Simulation summary

crystal  symmetry  theory  remark  result
IrBiAs  P21/c  r²SCAN with spin–orbit coupling  The undoped crystal's own electrons and holes change the coefficient by 10 μV/K or more up to 10¹⁸ per cm³ at 300 K, up to 10²⁰ at 600 K and up to 10²⁰ at 900 K, and the second set's often at heavier doping and lower temperature too. Those values hang on the gap, and on giving electrons and holes the same relaxation time. r2SCAN usually makes a gap too narrow. HSE06 gives these bands a gap of 0.35 eV  conductivity-to-relaxation-time ratio (undoped, most conductive direction, 300 K) 0.21 ×10¹⁸ per Ω m s; conductivity-to-relaxation-time ratio (undoped, most conductive direction, 600 K) 2.1 ×10¹⁸ per Ω m s; conductivity-to-relaxation-time ratio (undoped, most conductive direction, 900 K) 6.1 ×10¹⁸ per Ω m s; second-largest eigenvalue of the σ/τ tensor at zero doping and 300 K 0.15 ×10¹⁸ per Ω m s; second-largest eigenvalue of the σ/τ tensor at zero doping and 600 K 1.9 ×10¹⁸ per Ω m s; second-largest eigenvalue of the σ/τ tensor at zero doping and 900 K 5.5 ×10¹⁸ per Ω m s
C2H6Ag2N12  C2/c  r²SCAN with spin–orbit coupling  The undoped crystal's own electrons and holes change the coefficient by 10 μV/K or more up to 10¹⁸ per cm³ at 600 K and up to 10¹⁹ at 900 K, and the second set's often at heavier doping and lower temperature too. Those values hang on the gap, and on giving electrons and holes the same relaxation time. r2SCAN usually makes a gap too narrow. HSE06 gives these bands a gap of 1.70 eV  second-largest eigenvalue of the σ/τ tensor at zero doping and 600 K 0.0036 ×10¹⁸ per Ω m s; second-largest eigenvalue of the σ/τ tensor at zero doping and 900 K 0.067 ×10¹⁸ per Ω m s; intrinsic conductivity per relaxation time σ/τ at 600 K along the least conductive axis 0.0032 ×10¹⁸ per Ω m s; intrinsic conductivity per relaxation time σ/τ at 900 K along the least conductive axis 0.049 ×10¹⁸ per Ω m s
Cd3Te2S  P3m1  r²SCAN with spin–orbit coupling  The undoped crystal's own electrons and holes change the coefficient by 10 μV/K or more up to 10¹⁸ per cm³ at 600 K and up to 10¹⁹ at 900 K, and the second set's often at heavier doping and lower temperature too. Those values, of which some even have their sign reversed, hang on the gap, and on giving electrons and holes the same relaxation time. r2SCAN usually makes a gap too narrow. HSE06 gives these bands a gap of 0.70 eV  ratio of electrical conductivity to relaxation time at room temperature without doping 0.0013 ×10¹⁸ per Ω m s; ratio of electrical conductivity to relaxation time at 600 K without doping 0.090 ×10¹⁸ per Ω m s; ratio of electrical conductivity to relaxation time at 900 K without doping 0.45 ×10¹⁸ per Ω m s
Bi8Se9  R-3m  r²SCAN with spin–orbit coupling  The undoped crystal's own electrons and holes change the coefficient by 10 μV/K or more up to 10²⁰ per cm³ at 300 K, up to 10²⁰ at 600 K and up to 10²⁰ at 900 K, and the second set's often at heavier doping and lower temperature too. Those values, of which some even have their sign reversed, hang on the overlap, and on giving electrons and holes the same relaxation time. r2SCAN can close a real gap. HSE06 gives these bands no gap  σ_aa/τ at zero doping and T = 300 K 15 ×10¹⁸ per Ω m s; σ_aa/τ at zero doping and T = 600 K 18 ×10¹⁸ per Ω m s; σ_aa/τ at zero doping and T = 900 K 21 ×10¹⁸ per Ω m s
Ag2BeSiTe4  I-4  r²SCAN with spin–orbit coupling  -  ratio of electrical conductivity to relaxation time at 600 K without doping 8.5e-05 ×10¹⁸ per Ω m s; ratio of electrical conductivity to relaxation time at 900 K without doping 0.0061 ×10¹⁸ per Ω m s
MoTe4Br  P-1  HSE06 with spin–orbit coupling  -  ratio of electrical conductivity to relaxation time at 600 K without doping 4.7e-05 ×10¹⁸ per Ω m s; ratio of electrical conductivity to relaxation time at 900 K without doping 0.0051 ×10¹⁸ per Ω m s
ordered AgIn0.5Ga0.5TeSe  C2  HSE06 with spin–orbit coupling  -  ratio of electrical conductivity to relaxation time at 600 K without doping 0.00020 ×10¹⁸ per Ω m s; ratio of electrical conductivity to relaxation time at 900 K without doping 0.0096 ×10¹⁸ per Ω m s
InGa2As3  Cc  r²SCAN with spin–orbit coupling  The undoped crystal's own electrons and holes change the coefficient by 10 μV/K or more up to 10¹⁸ per cm³ at 900 K, and the second set's often at heavier doping and lower temperature too. Those values hang on the gap, and on giving electrons and holes the same relaxation time. r2SCAN usually makes a gap too narrow. HSE06 gives these bands a gap of 0.91 eV  conductivity-to-relaxation-time ratio (undoped, most conductive direction, 300 K) 2e-05 ×10¹⁸ per Ω m s; conductivity-to-relaxation-time ratio (undoped, most conductive direction, 600 K) 0.013 ×10¹⁸ per Ω m s; conductivity-to-relaxation-time ratio (undoped, most conductive direction, 900 K) 0.15 ×10¹⁸ per Ω m s; second-largest eigenvalue of the σ/τ tensor at zero doping and 300 K 1.9e-05 ×10¹⁸ per Ω m s; second-largest eigenvalue of the σ/τ tensor at zero doping and 600 K 0.013 ×10¹⁸ per Ω m s; second-largest eigenvalue of the σ/τ tensor at zero doping and 900 K 0.14 ×10¹⁸ per Ω m s